Within DFT (LDA), monoclinic RbKTl2Br4 [P2/m] is found to have a Debye temperature from elastic wave velocities of 132.6 K.
Within PET-OMAD-S (machine-learned potential), orthorhombic V3C [Pnma] (remark: doubtful: it relaxed to a cell whose proportions differ from the given one's by over 8%) is found to have a Debye temperature from elastic wave velocities of 611.3 K.